First-principles data

1. cubic Ag3SeO4F (space group P-43m): PBEsol volume of the conventional unit cell 129.9 Å³, number of atoms in the cell 9
2. rhombohedral AlF3: r2SCAN volume of the conventional unit cell (hexagonal axes) 258.0 Å³, number of atoms in the cell 24
3. orthorhombic RhMn2Ge3 (space group Cmmm): r2SCAN volume of the conventional unit cell (12 atoms) 192.1 Å³
4. orthorhombic Pt7Mn3 (space group Cmmm): r2SCAN volume of the conventional unit cell (20 atoms) 298.8 Å³
5. rhombohedral HfY3Rb3Se8 (space group R-3m): r2SCAN+rVV10 volume of the conventional unit cell (hexagonal axes, 45 atoms) 1400 Å³
6. tetragonal Pt8IrCo (space group P4/m): rVV10 volume of the conventional unit cell (10 atoms) 157.2 Å³, volume per atom 15.72 Å³
7. orthorhombic WTa5C6 (space group Cmmm): PBE volume of the conventional unit cell (Z = 2) 266.0 Å³
8. O3-NaCoO2 (space group R-3m): r2SCAN+U volume of the conventional unit cell (hexagonal axes, Z = 3) 111.6 Å³
9. MgHgSeTe (space group R3m): PBE volume of the conventional unit cell (hexagonal axes) 382.4 Å³, number of formula units Z 3
10. orthorhombic TaNi6Sb (space group Cmmm): r2SCAN volume of the conventional unit cell (16 atoms) 195.8 Å³
11. tetragonal LiCsI2 (space group P4/nmm): MS0 volume of the conventional unit cell 338.8 Å³, number of formula units Z 2
12. orthorhombic In3NAs2 (space group Immm): PBE volume of the conventional unit cell (Z = 2) 242.4 Å³
13. VTaO4 (space group Cmmm): MACE-MPA-0 (machine-learned potential) volume of the conventional unit cell 138.6 Å³, number of atoms in the cell 12, volume per atom 11.55 Å³
14. hexagonal AlNbTiC (space group P-6m2): r2SCAN volume of the conventional unit cell 113.2 Å³, number of formula units Z 2
15. cubic TiZrBa2O6 (space group Fm-3m): SevenNet-0 (machine-learned potential) volume of the conventional unit cell 567.6 Å³, number of atoms in the cell 40
16. orthorhombic SnScLaO5 (space group Pnma): r2SCAN+rVV10 volume of the conventional unit cell (32 atoms) 449.9 Å³
17. hexagonal AgPdLa2Ge2 (space group P-6m2): r2SCAN volume of the conventional unit cell 142.7 Å³, number of atoms in the cell 6
18. Y2SnS (space group I41/amd): PET-OMAD-S (machine-learned potential) volume of the conventional unit cell (16 atoms) 398.3 Å³
19. rhombohedral CuCd6 (space group R-3): SevenNet-l3i5 (machine-learned potential) volume of the conventional unit cell (hexagonal axes, 21 atoms) 434.3 Å³
20. CoAl2 (space group Cmmm): PBE volume of the conventional unit cell (12 atoms) 154.3 Å³, volume per atom 12.86 Å³
21. LiSi3As3 (space group C2/m): r2SCAN+rVV10 volume of the conventional unit cell 657.4 Å³, number of atoms in the cell 28
22. orthorhombic BaSiN2 (space group Cmce): PBE volume of the conventional unit cell (32 atoms) 501.8 Å³, volume per atom 15.68 Å³
23. orthorhombic CoW2 (space group Fmmm): PET-OMAD-S (machine-learned potential) volume of the conventional unit cell 165.7 Å³, number of atoms in the cell 12
24. hexagonal SrAs (space group P-62m): PBEsol volume of the conventional unit cell (12 atoms) 358.6 Å³